Calculated properties

At the r2SCAN+U, harmonic, at constant volume level, Y4Ni3ZrO14 in #166 shows a harmonic lattice specific heat at T = 298 K at the r²SCAN+U level of 414 J/(mol K).
According to r2SCAN+rVV10, La5PdBi2 in #62 has a convex hull distance ΔE_hull of 18 meV per atom, a cohesion energy of 4.72 eV per atom, a density of states at the Fermi energy of 0.84 per eV per atom, a γ_band of 15.76 mJ/(mol K²), a density of 7.84 g/cm³ and a heat of formation with spin-orbit effects included of -0.872 eV per atom.
At the DFT (r2SCAN) level, TiMnFe2Ir2Al2 in C2 shows a convex hull distance ΔE_hull of 67 meV per atom, a cohesion energy of 5.43 eV per atom, a density of states at the Fermi energy of 0.44 per eV per atom, a γ_band of 8.32 mJ/(mol K²), a density of 10.12 g/cm³ and a heat of formation with spin-orbit effects included of -0.592 eV per atom.
According to r2SCAN+rVV10, LaSbOTe2 in P4/nmm has a convex hull distance ΔE_hull of 43 meV per atom, a cohesion energy of 4.67 eV per atom, a density of states at the Fermi energy of 0.017 per eV per atom, a γ_band of 0.20 mJ/(mol K²), a density of 6.33 g/cm³ and a heat of formation with spin-orbit effects included of -1.688 eV per atom.
According to r2SCAN+rVV10, RuI2Cl2 in #65 has a convex hull distance ΔE_hull of 17 meV per atom, a cohesion energy of 2.91 eV per atom, a density of states at the Fermi energy of 0.42 per eV per atom, a γ_band of 5.00 mJ/(mol K²), a density of 5.03 g/cm³ and a heat of formation with spin-orbit effects included of -0.462 eV per atom.
According to DFT (r2SCAN), BaPdAl3 in #63 has a convex hull distance ΔE_hull of 67 meV per atom, a cohesion energy of 3.88 eV per atom, a density of states at the Fermi energy of 0.37 per eV per atom, a γ_band of 4.30 mJ/(mol K²) and a density of 4.83 g/cm³.
According to r2SCAN, harmonic, Hf2Fe7 in #12 has a high-to-low edge ratio of the lowest-lying vibrational band gap at the r2SCAN level (1 if no gap opens) of 1, a ZPVE (r²SCAN) of 35.9 meV per atom and a r2SCAN vibrational entropy at 298 K of 267.3 J/(mol K).
According to r2SCAN+U, Cu2RhF6 in #58 has a convex hull distance ΔE_hull of 106 meV per atom, a density of states at the Fermi energy of 0.38 per eV per atom, a γ_band of 8.19 mJ/(mol K²) and a density of 4.95 g/cm³.
According to PBEsol+DMFT, FeB-type TiSi has an electronic specific heat coefficient Cel/T of 1.358 mJ/(mol K²).
At the r2SCAN+DMFT at 600 K with a fixed double counting level, V2PtC in #194 shows a magnetic-ion PDOS normalized to the total DOS at the poorer DMFT gap edge (0 when the gap is absent or determined by a wide band) of 0.00 % and an electronic heat capacity coefficient by DMFT of 5.84 mJ/(mol K²).
According to PBEsol+DMFT, InAuNiSn in #156 has an electronic specific heat coefficient Cel/T of 5.616 mJ/(mol K²).
At the r2SCAN+rVV10 level, Fr2AgInI6 in #225 shows a convex hull distance ΔE_hull of 12 meV per atom, a density of states at the Fermi energy of 0.06 per eV per atom, a γ_band of 1.3 mJ/(mol K²), a density of 5.76 g/cm³ and a heat of formation with spin-orbit effects included of -1.010 eV per atom.
At the DFT (r2SCAN) level, LiTbO2 in #62 shows a S_vib(50 K) of 5.6 J/(mol K), a S_vib(100 K) of 19.2 J/(mol K), a S_vib(200 K) of 51.6 J/(mol K), a S_vib(298 K) of 80.0 J/(mol K), a S_vib(600 K) of 141.2 J/(mol K) and a S_vib(1000 K) of 190.0 J/(mol K).
At the DFT (r2SCAN) level, MgZnGa4 in #2 shows a convex hull distance ΔE_hull of 80 meV per atom, a cohesion energy of 2.42 eV per atom, a density of states at the Fermi energy of 0.25 per eV per atom, a γ_band of 3.54 mJ/(mol K²) and a density of 5.59 g/cm³.
According to DFT (r2SCAN), Na2AlF6 in P21/c has a convex hull distance ΔE_hull of 111 meV per atom, a cohesion energy of 4.22 eV per atom, a density of states at the Fermi energy of 0.69 per eV per atom, a γ_band of 14.58 mJ/(mol K²) and a density of 2.61 g/cm³.
According to DFT (r2SCAN), CrCoNi2 in #119 has a convex hull distance ΔE_hull of 110 meV per atom, a cohesion energy of 4.28 eV per atom, a density of states at the Fermi energy of 0.97 per eV per atom, a γ_band of 9.16 mJ/(mol K²) and a density of 8.61 g/cm³.